When the scandium aluminum nitride ScAlN2 [Pmc21] is calculated with r2SCAN meta-GGA, the rms displacement of Sc along the a axis at 298 K is 0.061 angstrom, the r.m.s. amplitude of vibration of scandium parallel to the b axis at 298 K is 0.062 angstrom, the rms vibrational amplitude of scandium in the c direction at 298 K is 0.077 angstrom, the rms displacement of Al along the a axis at 298 K is 0.067 angstrom, the r.m.s. amplitude of vibration of aluminum parallel to the b axis at 298 K is 0.062 angstrom and the rms vibrational amplitude of aluminum in the c direction at 298 K is 0.067 angstrom.
We ran r2SCAN meta-GGA on Sc2Mg5Zn intermetallic [Amm2] and found that its ⟨q_Bader⟩(Sc) is 1.05 e and its ⟨q_Bader⟩(Zn) is -2.44 e.
We ran r2SCAN+U on the cadmium cobalt oxide Cd2CoO4 [P21/c] and found that its total magnetic moment per atom is 0.00 μB/atom.
We ran DFT-LDA on the (101) facet of Zr5Ru4Ni intermetallic [P4/mmm] (slab thickness = 9.5 Å) (remark: doubtful) and found that its mean density of states in a window of roughly ±0.2 eV centred on E_F is 0.819 states/eV per atom.
When I41md NbP(001) on Pbam Ti9Se2(010) is calculated with r2SCAN+rVV10, the shortest film–substrate distance is 2.53 angstrom.
When the yttrium cobalt sulfide Y7Co2S2 [Imm2] is calculated with r2SCAN meta-GGA, the theoretical density is 5.08 g/cm³.
We ran r2SCAN meta-GGA on LaMg4Ru [Pmma] and found that its elastic constant C11 is 50.4 GPa, its elastic constant C12 is 39.9 GPa, its elastic constant C13 is 34.2 GPa, its elastic constant C22 is 63.7 GPa, its elastic constant C23 is 35.3 GPa and its elastic constant C33 is 72.7 GPa.
When the magnesium indium neptunium chloride MgInNpCl6 [P-31c] is calculated with r2SCAN+rVV10, the effective mass of holes in the a–b plane is 21 mₑ.
When the francium lanthanum sulfide FrLaS2 [P63/mmc] is calculated with r2SCAN+rVV10, the E_above_hull is 0.0 meV per atom, the theoretical density is 5.36 g/cm³ and the formation energy with SOC is -2.155 eV atom⁻¹.
We ran HSE06 hybrid DFT on H3O2 [C2/c] and found that its calculated minimum direct band gap is 6.54 eV and its calculated energy gap including spin-orbit interaction is 6.29 eV.
We ran MS-B86bl on TaNiGa intermetallic [P-62m] (remark: doubtful: it includes the strain energy of another functional's geometry) and found that its heat of formation is -0.37 eV atom⁻¹.
We ran r2SCAN meta-GGA on CuSO4·H2O [P-1] (T = 300 K) and found that its lattice thermal conductivity without isotope scattering is 2.5 W/mK, its lattice thermal conductivity κ_L for 100 nm grains is 2.1 W/mK, its lattice thermal diffusivity is 1.0 mm²/s and its heat capacity at constant volume (C_v) is 2.42 MJ/(m³ K).
We ran DFT (PBEsol) on the magnesium zirconium nitride MgZr3N [Pm-3m] and found that its compression modulus is 136 GPa.
We ran r2SCAN meta-GGA on CuAl4 [R-3m] and found that its lattice constant a is 2.786 angstrom, its c lattice constant is 33.30 angstrom, its theoretical density is 3.818 g/cm³, its mean distance to the closest neighbouring atom is 2.667 angstrom and its shortest nearest-neighbor distance is 2.589 angstrom.
We ran r2SCAN meta-GGA on the lutetium scandium nitride LuSc3N4 [P-43m] and found that its lowest ω_opt(Γ) (< 0 if imaginary) is 179.8 cm^-1, its mean κ_lat (T = 300 K) is 37.58 W/mK and its directionally averaged lattice thermal conductivity at 300 K without isotope scattering is 37.60 W/mK.
When Ta2VCrCo2 intermetallic [C2/m] is calculated with DFT (PBEsol), the compression modulus is 254 GPa.
When C4H10S [P1] is calculated with HSE06+D3(BJ), the CBM effective mass is 1.00 mₑ.
When thortveitite-type Mn2P2O7 [C2/m] is calculated with r2SCAN+U, the effective hole mass along a direction tilted 27° from the normal to the b–c plane is 7.4 mₑ, the m_h* (27° from c) is 28 mₑ and the hole effective mass along the b axis is 33 mₑ.
When an YCrO3(110) [Pnma]/ZnPdF6(01-12) [R-3] stack is calculated with r2SCAN+rVV10 with HSE06 band edges, the band offset VBM(film) − VBM(substrate) is 1.73 eV and the band offset CBM(film) − CBM(substrate) is 2.26 eV.
We ran r2SCAN meta-GGA on ZrCu4Au [F-43m] and found that its elastic constant C11 is 256 GPa, its elastic constant C12 is 123 GPa and its elastic constant C44 is 79.9 GPa.
We ran HSE06 hybrid DFT on a F_O-Ge_La pair in hexagonal La2O3 and found that its metastable charge-state transition level (3-/4-) referenced to the VBM is 4.23 eV and its metastable charge-state transition level (3-/4-) under the CBM is 1.08 eV.
We ran r2SCAN meta-GGA on ScIn2AlN4 [Pmm2] and found that its lowest ω_opt(Γ) (< 0 if imaginary) is -181.9 cm^-1.
When the manganese nickel silver nitride MnNi2AgN [P4/mmm] is calculated with r2SCAN meta-GGA, the Mn-site V_zz is -10.4 ×10²¹ V/m², the η_Q(Mn) is 0.00, the magnitude of the Mn quadrupole coupling constant is 83.3 MHz, the highest zero-field quadrupole resonance frequency of the Mn nuclei is 25.0 MHz, the Ni-site V_zz is 3.30 ×10²¹ V/m² and the η_Q(Ni) is 0.95.
We ran PET-MAD-S 1.6 (machine-learned potential) on Pd8SbP2 [C2/m] and found that its modulus of rigidity (Hill average) is 30.10 GPa, its VRH Young's modulus is 84.60 GPa, its Poisson's ratio ν_H in the Hill approximation is 0.405, its polycrystalline longitudinal sound velocity is 4.319 km s⁻¹, its polycrystalline transverse sound velocity is 1.723 km s⁻¹ and its elastic Debye temperature θ_D is 233.5 K.
When MgGeP2(110) [I-42d] contacted by Pt(110) [Fm-3m] is calculated with r2SCAN+rVV10 with HSE06 band edges (remark: this method failed a lab check: a barrier's change between two metals on one substrate), the Schottky barrier Φ_n is 0.92 eV and the Schottky barrier Φ_p is 1.17 eV.
When the (010) facet of holmium nickel selenide Ho6NiSe5 [C2/m] (nonmagnetic calculation) is calculated with r2SCAN meta-GGA, the vacuum work function is 2.99 eV.
When the francium rubidium zinc fluoride Fr2RbZnF6 [Fm-3m] is calculated with r2SCAN meta-GGA, the reflectivity for light of wavelength 450 nm is 20 %, the reflectivity for light of wavelength 550 nm is 10 %, the reflectivity for light of wavelength 633 nm is 5 % and the reflectivity for light of wavelength 650 nm is 5 %.
When Na3Fe(NH3)(CN)5·7H2O [P-1] is calculated with r2SCAN+rVV10, the ⟨q_Bader⟩(Na) is 0.90 e, the ⟨q_Bader⟩(Fe) is 1.08 e, the ⟨q_Bader⟩(C) is 0.82 e, the ⟨q_Bader⟩(O) is -1.25 e, the ⟨q_Bader⟩(N) is -1.48 e and the ⟨q_Bader⟩(H) is 0.58 e.
When beta-MnS [F-43m] is calculated with HSE06 hybrid DFT, the calculated VBM–CBM gap is 3.50 eV.
When Hf2CuAu [P4mm] is calculated with r2SCAN meta-GGA, the mean atomic volume is 18.0 Å³/atom.
When hollandite RbCr4O8 is calculated with r2SCAN+U, the plasma frequency is 0.76 eV, the RMS Fermi velocity is 1.08 ×10⁵ m/s, the product of resistivity and mean free path is 102 ×10⁻¹⁶ Ω m², the minimum plasma energy ħω_p is 0.62 eV, the maximum Drude plasma frequency is 0.97 eV and the resistivity scaling figure of merit ρλ for the best axis is 67.1 ×10⁻¹⁶ Ω m².
When WS2/PtSSe bilayer is calculated with r2SCAN+rVV10 with HSE06 band edges, the band offset CBM(top layer) − CBM(bottom layer) is 0.0917 eV.